DFT results

formula, symmetry, system, method, result
SrSn3O4, "P-62c, no. 190", -, DFT-HSE06, computed smallest direct gap 2.39 eV; computed band gap including spin-orbit coupling 2.39 eV; mass per unit volume 5.78 g/cm3; energy relative to competing phases 81 meV/atom
LiDyO2, "Pnma, no. 62", electrons, DFT-HSE06, thermopower at room temperature for a doping level of 1e+18 cm⁻³ -512 μV K⁻¹; thermopower at room temperature for a doping level of 1e+19 cm⁻³ -320 μV K⁻¹; thermopower at room temperature for a doping level of 1e+20 cm⁻³ -157 μV K⁻¹; thermopower at room temperature for a doping level of 1e+21 cm⁻³ -46 μV K⁻¹